Calculated properties

BiInTe2 in No. 160 by r²SCAN + spin-orbit coupling (remark: The undoped crystal's own electrons and holes change the coefficient by 10 μV/K or more up to 10²⁰ per cm³ at 300 K, up to 10²⁰ at 600 K and up to 10²⁰ at 900 K, and the second set's often at heavier doping and lower temperature too. Those values hang on the overlap, and on giving electrons and holes the same relaxation time. r2SCAN can close a real gap. HSE06 gives these bands no gap) -> thermopower of the undoped material at 300 K assuming DOS-proportional scattering 6 μV K⁻¹, thermopower of the undoped material at 600 K assuming DOS-proportional scattering 4 μV K⁻¹, thermopower of the undoped material at 900 K assuming DOS-proportional scattering 3 μV K⁻¹
Ba2Si in No. 62 by r²SCAN + spin-orbit coupling (remark: The undoped crystal's own electrons and holes change the coefficient by 10 μV/K or more up to 10¹⁸ per cm³ at 300 K, up to 10¹⁹ at 600 K and up to 10²⁰ at 900 K, and the second set's often at heavier doping and lower temperature too. Those values, of which some even have their sign reversed, hang on the gap, and on giving electrons and holes the same relaxation time. r2SCAN usually makes a gap too narrow. HSE06 gives these bands a gap of 0.32 eV) -> thermopower of the undoped material at 300 K assuming DOS-proportional scattering -191 μV K⁻¹, thermopower of the undoped material at 600 K assuming DOS-proportional scattering -109 μV K⁻¹, thermopower of the undoped material at 900 K assuming DOS-proportional scattering -93 μV K⁻¹
CdZnSi2As4 in I-4 by r²SCAN + spin-orbit coupling -> thermopower of the undoped material at 900 K assuming DOS-proportional scattering -651 μV K⁻¹
ZrCoP in No. 62 by HSE06 + spin-orbit coupling -> thermopower of the undoped material at 300 K assuming DOS-proportional scattering -25 μV K⁻¹, thermopower of the undoped material at 600 K assuming DOS-proportional scattering -46 μV K⁻¹, thermopower of the undoped material at 900 K assuming DOS-proportional scattering -50 μV K⁻¹
RbInTe2 in I4/mcm by HSE06 + spin-orbit coupling -> thermopower of the undoped material at 900 K assuming DOS-proportional scattering -831 μV K⁻¹
AgGa5Te8 in No. 5 by r²SCAN + spin-orbit coupling (remark: The undoped crystal's own electrons and holes change the coefficient by 10 μV/K or more up to 10¹⁸ per cm³ at 300 K, up to 10¹⁹ at 600 K and up to 10²⁰ at 900 K, and the second set's often at heavier doping and lower temperature too. Those values, of which some even have their sign reversed, hang on the gap, and on giving electrons and holes the same relaxation time. r2SCAN usually makes a gap too narrow. HSE06 gives these bands a gap of 0.56 eV) -> thermopower of the undoped material at 300 K assuming DOS-proportional scattering -330 μV K⁻¹, thermopower of the undoped material at 600 K assuming DOS-proportional scattering -199 μV K⁻¹, thermopower of the undoped material at 900 K assuming DOS-proportional scattering -152 μV K⁻¹
SrTa2N4 in Cmcm by r²SCAN + spin-orbit coupling (remark: The undoped crystal's own electrons and holes change the coefficient by 10 μV/K or more up to 10¹⁸ per cm³ at 600 K and up to 10¹⁹ at 900 K, and the second set's often at heavier doping and lower temperature too. Those values, of which some even have their sign reversed, hang on the gap, and on giving electrons and holes the same relaxation time. r2SCAN usually makes a gap too narrow. HSE06 gives these bands a gap of 1.15 eV) -> thermopower of the undoped material at 300 K assuming DOS-proportional scattering -846 μV K⁻¹, thermopower of the undoped material at 600 K assuming DOS-proportional scattering -533 μV K⁻¹, thermopower of the undoped material at 900 K assuming DOS-proportional scattering -372 μV K⁻¹
AgBi2S3Cl in No. 11 by HSE06 + spin-orbit coupling -> thermopower of the undoped material at 600 K assuming DOS-proportional scattering -838 μV K⁻¹, thermopower of the undoped material at 900 K assuming DOS-proportional scattering -502 μV K⁻¹
Cu2HgSiS4 in I-42m by r²SCAN + spin-orbit coupling (remark: The undoped crystal's own electrons and holes change the coefficient by 10 μV/K or more up to 10¹⁸ per cm³ at 600 K and up to 10¹⁹ at 900 K, and the second set's often at heavier doping and lower temperature too. Those values, of which some even have their sign reversed, hang on the gap, and on giving electrons and holes the same relaxation time. r2SCAN usually makes a gap too narrow. HSE06 gives these bands a gap of 1.56 eV) -> thermopower of the undoped material at 600 K assuming DOS-proportional scattering -537 μV K⁻¹, thermopower of the undoped material at 900 K assuming DOS-proportional scattering -340 μV K⁻¹
LaYCrN4 in P21/m by r²SCAN + spin-orbit coupling -> thermopower of the undoped material at 900 K assuming DOS-proportional scattering -257 μV K⁻¹
BiAsSe3 in No. 11 by r²SCAN + spin-orbit coupling (remark: The undoped crystal's own electrons and holes change the coefficient by 10 μV/K or more up to 10¹⁸ per cm³ at 300 K, up to 10¹⁹ at 600 K and up to 10²⁰ at 900 K, and the second set's often at heavier doping and lower temperature too. Those values hang on the gap, and on giving electrons and holes the same relaxation time. r2SCAN usually makes a gap too narrow. HSE06 gives these bands a gap of 0.30 eV) -> thermopower of the undoped material at 300 K assuming DOS-proportional scattering -39 μV K⁻¹, thermopower of the undoped material at 600 K assuming DOS-proportional scattering 49 μV K⁻¹, thermopower of the undoped material at 900 K assuming DOS-proportional scattering 33 μV K⁻¹
MoNiP2 in P63/mmc by r²SCAN + spin-orbit coupling (remark: The undoped crystal's own electrons and holes change the coefficient by 10 μV/K or more up to 10²¹ per cm³ at 300 K, up to 10²¹ at 600 K and up to 10²¹ at 900 K, and the second set's often at heavier doping and lower temperature too. Those values, of which some even have their sign reversed, hang on the overlap, and on giving electrons and holes the same relaxation time. r2SCAN can close a real gap. HSE06 gives these bands no gap) -> thermopower of the undoped material at 600 K assuming DOS-proportional scattering 13 μV K⁻¹, thermopower of the undoped material at 900 K assuming DOS-proportional scattering 15 μV K⁻¹